First-principles data

Sn2Ge5Si (space group P3m1) | GFN1-xTB (tight binding) | cell volume V: 207.7 Å³ | number of formula units Z: 1
NaBaCdBi (space group F-43m) | r2SCAN+rVV10 | cell volume V (16 atoms): 532.0 Å³ | volume per atom: 33.25 Å³
KBa (space group Pm-3m) | PET-MAD-S 1.6 (machine-learned potential) | cell volume V (2 atoms): 135.5 Å³
GeS3Cl (space group R32) | r2SCAN+D4 | cell volume V (hexagonal axes): 873.3 Å³ | number of atoms in the cell: 30 | volume per atom: 29.11 Å³
SnGeO4 (space group I4_1md) | DFT (PBE) | cell volume V: 267.6 Å³ | number of atoms in the cell: 24
Ni3Ag6Sn2Bi (space group P3m1) | DFT (r2SCAN) | cell volume V: 211.0 Å³ | number of atoms in the cell: 12
NbSnS3Se (space group Pm) | rev-vdW-DF2 | cell volume V: 137.6 Å³ | number of formula units Z: 1
Mn5O8 (space group C2/m) | DFT (PBE) | cell volume V: 275.9 Å³ | number of atoms in the cell: 26
KO3 (space group I4/mcm) | DFT (r2SCAN) | cell volume V (32 atoms): 523.8 Å³ | volume per atom: 16.37 Å³
Zn2CoSiO5 (space group C2/m) | r2SCAN+U | cell volume V (36 atoms): 419.4 Å³ | volume per atom: 11.65 Å³
LaPdO2 (space group P4/mmm) | DFT (r2SCAN) | cell volume V: 57.40 Å³ | number of formula units Z: 1
Fe3Al2B2 (space group Cmmm) | DFT (r2SCAN) | cell volume V: 136.0 Å³ | number of atoms in the cell: 14 | volume per atom: 9.711 Å³